Calculated properties

TiSi2O6 (C2, no. 5) was studied in GLLB-SC (remark: doubtful), where its CBM effective mass equals 8.21 mₑ.